Q: What does r²SCAN+rVV10 with HSE06 band edges give for antimony-site carbon in SrLaSbTe (R3m) (defect formation energy minimized over growth conditions) (remark: further charges may be stable)?
A: The formation energy with Fermi level in mid gap is 1.93 eV.

Task: estimate the r²SCAN+rVV10 result for SrMgTe₂ (Pnma).
Answer: quadrupole coupling size (Mg) 4.05 MHz and highest NQR line (Mg) 1.08 MHz